Computed values

compound & space group & theory & isochoric specific heat at 298 K [J/(g K)] \\
\hline
Dy3CuSiS7 & P63 & r2SCAN & 0.332 \\
La2BaF8 & C2/m & r2SCAN & 0.436 \\
Ag2CrO4 & Pnma & r2SCAN & 0.418 \\
CdSr2As2 & Cmc21 & r2SCAN+rVV10 & 0.276 \\
GdRbS2 & R-3m & r2SCAN+rVV10 & 0.307 \\
SnNiF4 & P-1 & r2SCAN+U & 0.519 \\
ZrCa2O4 & Pbam & r2SCAN & 0.593 \\